First-principles data

* ordered Hf$_{0.75}$Ti$_{0.25}$TaSi (Amm2): DFT-r2SCAN average distance d$_{avg}$ from Hf to the 15 nearest atoms 3.071 Å